Crystal; Symmetry; Theory; Result
TaIrPtZn; No. 119; r2SCAN; "cell volume V 119.8 Å³; number of atoms in the cell 8"
Ca2Fe2O4BrCl; No. 8; PBEsol; cell volume V (20 atoms) 322.3 Å³
HgSO4; No. 31; PBE; cell volume V (12 atoms) 164.3 Å³
layered perovskite Sr2Nb2O7; No. 36; PBEsol; "cell volume V 602.7 Å³; number of formula units Z 4; volume per atom 13.70 Å³"
Hg3ZnSe2TeS; Pm; PET-MAD-S 1.6 (machine-learned potential); "cell volume V (8 atoms) 226.6 Å³; volume per atom 28.32 Å³"
wurtzite InP; No. 186; PBEsol; "cell volume V 101.5 Å³; number of atoms in the cell 4; volume per atom 25.38 Å³"
Na2O; No. 136; PBEsol; "cell volume V 99.59 Å³; number of atoms in the cell 6"
SrWO3; No. 221; PBEsol; "cell volume V 62.69 Å³; number of atoms in the cell 5"
Ba3PtAu2As3; No. 155; HSE03; "cell volume V (hexagonal axes) 733.0 Å³; number of atoms in the cell 27"
alpha-MoTe2; -; LDA; "cell volume V (Z = 2) 145.2 Å³; volume per atom 24.19 Å³"
Rb5NaS2Te; No. 123; PBEsol; cell volume V (Z = 1) 434.2 Å³
K3MnGa2O6(OH)4; No. 1; r2SCAN; cell volume V (Z = 1) 290.8 Å³